First-principles data

Au4 Rb1 Sn4 (P4₂/nmc) by r2SCAN+rVV10 -> unit cell volume (Z = 2) 451.3 Å³, volume per atom 25.07 Å³
bcc elemental ruthenium by LDA -> volume of the unit cell 27.24 Å³, number of atoms in the cell 2, volume per atom 13.62 Å³
ordered Si₀.₁Ge₀.₉ (I4̄m2) by GFN1-xTB (tight binding) -> unit cell volume (20 atoms) 482.8 Å³, volume per atom 24.14 Å³
La5Cu6 (Cmmm) by r2SCAN -> unit-cell volume (22 atoms) 526.0 Å³